First-principles data

## NbSe2Cl2 in P-1
SevenNet-l3i5+D3(BJ) (machine-learned potential) results
volume of the conventional unit cell (Z = 2): 233.0 Å³

## B2 CoAl
MACE-MPA-0 (machine-learned potential) results
volume of the conventional unit cell: 23.16 Å³
number of atoms in the cell: 2

## YNiGe3 in Cmmm, no. 65
RPBE results
volume of the conventional unit cell (20 atoms): 375.6 Å³

## Ir4NiSi2 in R-3m, no. 166
DFT-PBEsol results
volume of the conventional unit cell (hexagonal axes, 21 atoms): 282.4 Å³

## ThOI2 in Cmcm, no. 63
r²SCAN+rVV10 results
volume of the conventional unit cell: 537.1 Å³
number of formula units Z: 4

## Sr4TeS3 in R-3m
r²SCAN+rVV10 results
volume of the conventional unit cell (hexagonal axes): 706.8 Å³
number of formula units Z: 3

## Ra2AmIrO6 in Fm-3m, no. 225
DFT (r2SCAN) results
volume of the conventional unit cell (Z = 4): 614.4 Å³

## SrMgAgIn2 in Imm2
DFT (r2SCAN) results
volume of the conventional unit cell (Z = 2): 263.5 Å³

## Cu2CdSiSe3Te in Cm, no. 8
hybrid DFT (HSE06) results
volume of the conventional unit cell: 384.7 Å³
number of formula units Z: 2
volume per atom: 24.04 Å³

## FeSbSe in P21/c, no. 14
hybrid DFT (HSE06) results
volume of the conventional unit cell (12 atoms): 210.9 Å³

## Ga2Al4N3As3 in Cm
PET-OMAD-S (machine-learned potential) results
remark: doubtful: this method may have relaxed the cell to another structure than the given one
volume of the conventional unit cell (24 atoms): 396.6 Å³
volume per atom: 16.52 Å³

## SnIn6Te10 in R-3m
r²SCAN+D3(BJ) results
volume of the conventional unit cell (hexagonal axes, Z = 3): 1594 Å³